Simulation summary

crystal; space group; functional; remark; constant-volume heat capacity at 50 K [J/(mol K)]; constant-volume heat capacity at 100 K [J/(mol K)]; constant-volume heat capacity at 200 K [J/(mol K)]; constant-volume heat capacity at 298 K [J/(mol K)]; constant-volume heat capacity at 600 K [J/(mol K)]; constant-volume heat capacity at 1000 K [J/(mol K)]; experiment
gadolinium tungstate (Gd2W3O12); Pbcn; r2SCAN; -; 104; 187; 277; 323; 386; 408; -
α-rhodium(III) oxide (Rh2O3); -; r2SCAN; -; 6.5; 26.5; 65.0; 89.0; 113.5; 120.5; heat capacity = 104.1 J/(mol K) (298 K)
tetragonal CsAuCl3 perovskite; -; r²SCAN+rVV10; -; 65.0; 94.0; 113.5; 119.0; 123.0; 124.0; -
LaScSb; I4/mmm; r²SCAN+rVV10; -; 31.2; 56.7; 69.3; 72.3; 74.1; 74.7; -
BaGd2NiO5; Immm; r²SCAN+U; -; 44.1; 99.0; 162.9; 189.9; 214.2; 220.5; -
LuY15O24; C2; r2SCAN; -; 96; 316; 648; 804; 944; 976; -
copper chromium selenophosphate (CuCrP2Se6); C2; r²SCAN+rVV10; At 298 K the displacement of Cu is too large for harmonic theory to hold; 90; 155; 208; 228; 243; 247; -
NaSr3NbO6; R-3c; r2SCAN; -; 42; 112; 194; 229; 261; 270; -
erbium(III) sulfide (Er2S3); Pnma; r2SCAN; -; 31.5; 70.5; 105.0; 115.0; 122.0; 124.0; -
indium monosulfide (InS); R-3m; r²SCAN+rVV10; -; 16.2; 29.4; 42.0; 46.0; 48.8; 49.6; InS (Pnnm): heat capacity = 11.502 cal/(mol K) (298 K)
CaNi4B; P6/mmm; r2SCAN; -; 25.8; 72.6; 114.6; 130.2; 144.0; 147.6; -
CsMgH3; R-3m; r2SCAN; -; 22.5; 36.0; 53.5; 71.0; 102.5; 115.5; -
Sc6IrO12; R-3; r2SCAN; -; 34; 122; 276; 357; 439; 460; -
stannite-type Cu2ZnSiTe4; -; r²SCAN+rVV10; -; 76.8; 137.6; 177.6; 188.8; 196.8; 198.4; -
BaLa4Cu4FeO13; P4/m; r²SCAN+U; -; 97; 239; 409; 483; 547; 564; -
DyAgTe2; P-421m; r²SCAN+rVV10; -; 57.6; 84.8; 95.6; 98.0; 99.2; 99.6; -